[r²SCAN+rVV10 with HSE06 band edges] film of cubic LaRh2(100) on tetragonal BaSrTi2O6(110) [perovskite (100)] (remark: this method failed a lab check: a barrier's change between two metals on one substrate): Schottky barrier height for electrons = 0.173 eV, Schottky barrier height for holes = 3.13 eV